[DFT (r2SCAN)] monoclinic FeY2Li2S5 (space group No. 11): maximum local magnetic moment = 3.33 Bohr magnetons, net magnetization = 0.00 T, min(E_non-FM) − E_FM = -40 meV per magnetic atom
[DFT (r2SCAN)] orthorhombic Co2Sc3Si3 (space group No. 63) (remark: the magnetic order is undecided): maximum local magnetic moment = 0.85 Bohr magnetons, net magnetization = 0.00 T, absolute DOS spin polarization at E_F = 0.00 %, min(E_non-FM) − E_FM = -4 meV per magnetic atom
[r2SCAN+U] cubic Ti2AlO4 (space group No. 227): maximum local magnetic moment = 0.94 Bohr magnetons, net magnetization = 0.00 T, min(E_non-FM) − E_FM = -30 meV per magnetic atom
[r2SCAN+rVV10] orthorhombic Sc2Th2Y5 (space group No. 63) (remark: the magnetic order is undecided): maximum local magnetic moment = 0.19 Bohr magnetons, net magnetization = 0.06 T, absolute DOS spin polarization at E_F = 4 %, min(E_non-FM) − E_FM = -1 meV per magnetic atom
[DFT (r2SCAN)] cubic Ni6Y3N (space group No. 221): maximum local magnetic moment = 0.39 Bohr magnetons, net magnetization = 0.12 T, absolute DOS spin polarization at E_F = 75 %, min(E_non-FM) − E_FM = 6 meV per magnetic atom
[DFT (r2SCAN)] hexagonal ZnTm6Sb2 (space group No. 189) (remark: 4f moments left out): maximum local magnetic moment = 0.38 Bohr magnetons, net magnetization = 0.26 T, absolute DOS spin polarization at E_F = 33 %, min(E_non-FM) − E_FM = 9 meV per magnetic atom
[r2SCAN+U] tetragonal Ni7LuO8 (space group No. 139): maximum local magnetic moment = 1.71 Bohr magnetons, net magnetization = 0.00 T, absolute DOS spin polarization at E_F = 0.00 %, min(E_non-FM) − E_FM = -43 meV per magnetic atom
[DFT (r2SCAN)] hexagonal GeRu3Te2 (space group No. 194) (remark: the magnetic order is undecided): maximum local magnetic moment = 0.39 Bohr magnetons, net magnetization = 0.00 T, absolute DOS spin polarization at E_F = 0.00 %, min(E_non-FM) − E_FM = -2 meV per magnetic atom
[DFT (r2SCAN)] cubic Ni3MgO4 (space group No. 221): maximum local magnetic moment = 1.57 Bohr magnetons, net magnetization = 0.00 T, min(E_non-FM) − E_FM = -183 meV per magnetic atom
[DFT (r2SCAN)] V2GaSn (space group P4/mmm): maximum local magnetic moment = 2.36 Bohr magnetons, net magnetization = 0.00 T, absolute DOS spin polarization at E_F = 0.00 %, min(E_non-FM) − E_FM = -208 meV per magnetic atom
[r2SCAN+rVV10] orthorhombic Ni2CoZrP (space group No. 25) (remark: the magnetic order is undecided): maximum local magnetic moment = 2.01 Bohr magnetons, net magnetization = 0.43 T, absolute DOS spin polarization at E_F = 36 %
[r2SCAN+U] monoclinic Ni4ZnO5 (space group No. 12): maximum local magnetic moment = 1.67 Bohr magnetons, net magnetization = 0.00 T, min(E_non-FM) − E_FM = -80.9 meV per magnetic atom
[r2SCAN+U] orthorhombic ZrNiMgO4 (space group No. 62): maximum local magnetic moment = 1.66 Bohr magnetons, net magnetization = 0.00 T, min(E_non-FM) − E_FM = -1 meV per magnetic atom
[DFT (r2SCAN)] monoclinic WHfO4 (space group No. 13): maximum local magnetic moment = 0.76 Bohr magnetons, net magnetization = 0.00 T, min(E_non-FM) − E_FM = -30 meV per magnetic atom
[r2SCAN+rVV10] monoclinic CoBTe3 (space group No. 12): maximum local magnetic moment = 0.75 Bohr magnetons, net magnetization = 0.06 T, absolute DOS spin polarization at E_F = 39 %, min(E_non-FM) − E_FM = 7 meV per magnetic atom
[r2SCAN+rVV10] monoclinic Nb2Zn2Te5 (space group No. 8): maximum local magnetic moment = 0.58 Bohr magnetons, net magnetization = 0.05 T, min(E_non-FM) − E_FM = 2 meV per magnetic atom
[DFT (r2SCAN)] K7PuB48 (space group Pm-3m): maximum local magnetic moment = 4.71 Bohr magnetons, net magnetization = 0.00 T, absolute DOS spin polarization at E_F = 0.00 %, min(E_non-FM) − E_FM = -9 meV per magnetic atom
[DFT (r2SCAN)] triclinic Cu2Ru5Hf (space group No. 1) (remark: the magnetic order is undecided): maximum local magnetic moment = 0.21 Bohr magnetons, net magnetization = 0.00 T, absolute DOS spin polarization at E_F = 1 %, min(E_non-FM) − E_FM = 0.0 meV per magnetic atom
[DFT (r2SCAN)] orthorhombic CoReTb (space group No. 74) (remark: 4f moments left out): maximum local magnetic moment = 1.58 Bohr magnetons, net magnetization = 0.00 T, absolute DOS spin polarization at E_F = 0.00 %, min(E_non-FM) − E_FM = -12 meV per magnetic atom
[DFT (r2SCAN)] W2MnCoB2 (space group Pmn21): maximum local magnetic moment = 2.04 Bohr magnetons, net magnetization = 0.00 T, absolute DOS spin polarization at E_F = 0.00 %, min(E_non-FM) − E_FM = -13 meV per magnetic atom
[r2SCAN+rVV10] trigonal TaGaPtTe5 (space group No. 157) (remark: the magnetic order is undecided): maximum local magnetic moment = 0.38 Bohr magnetons, net magnetization = 0.00 T, absolute DOS spin polarization at E_F = 0.00 %, min(E_non-FM) − E_FM = -1 meV per magnetic atom
[DFT (r2SCAN)] Fe3CoB4 (space group Pm): maximum local magnetic moment = 2.12 Bohr magnetons, net magnetization = 0.00 T, absolute DOS spin polarization at E_F = 0.00 %, min(E_non-FM) − E_FM = -44 meV per magnetic atom
[DFT (r2SCAN)] NiVO4 (space group C2/c): maximum local magnetic moment = 0.89 Bohr magnetons, net magnetization = 0.00 T, min(E_non-FM) − E_FM = -2 meV per magnetic atom
[r2SCAN+rVV10] orthorhombic Ag6BiO11C (space group No. 44): maximum local magnetic moment = 0.08 Bohr magnetons, net magnetization = 0.02 T, absolute DOS spin polarization at E_F = 12 %, min(E_non-FM) − E_FM = 6 meV per magnetic atom
[DFT (r2SCAN)] rhombohedral In5Gd3O12 (space group No. 148) (remark: the magnetic order is undecided): maximum local magnetic moment = 6.84 Bohr magnetons, net magnetization = 0.00 T, min(E_non-FM) − E_FM = -2 meV per magnetic atom
[r2SCAN+rVV10] FeP3N6 (space group Fdd2): maximum local magnetic moment = 3.78 Bohr magnetons, net magnetization = 0.00 T, min(E_non-FM) − E_FM = -23 meV per magnetic atom
[r2SCAN+U+rVV10] monoclinic Mo2CuO7 (space group No. 13): maximum local magnetic moment = 0.76 Bohr magnetons, net magnetization = 0.00 T, min(E_non-FM) − E_FM = -7 meV per magnetic atom
[DFT (r2SCAN)] triclinic Al12ScNi7Be2Na2O36 (space group No. 1) (remark: the magnetic order is undecided): maximum local magnetic moment = 0.76 Bohr magnetons, net magnetization = 0.02 T, min(E_non-FM) − E_FM = 0.0 meV per magnetic atom
[DFT (r2SCAN)] rhombohedral Y2SrO (space group No. 166): maximum local magnetic moment = 0.12 Bohr magnetons, net magnetization = 0.00 T, absolute DOS spin polarization at E_F = 0.00 %
[DFT (r2SCAN)] rhombohedral RuLaSr2O6 (space group No. 148): maximum local magnetic moment = 1.62 Bohr magnetons, net magnetization = 0.00 T, min(E_non-FM) − E_FM = -31.1 meV per magnetic atom
[DFT (PBEsol)] YMnSi (space group P4/nmm) (remark: the magnetic order is undecided): maximum local magnetic moment = 1.87 Bohr magnetons, net magnetization = 0.40 T, absolute DOS spin polarization at E_F = 51 %, min(E_non-FM) − E_FM = 0.0 meV per magnetic atom
[DFT (r2SCAN)] orthorhombic RuInO4 (space group No. 18): maximum local magnetic moment = 1.39 Bohr magnetons, net magnetization = 0.00 T, min(E_non-FM) − E_FM = -168 meV per magnetic atom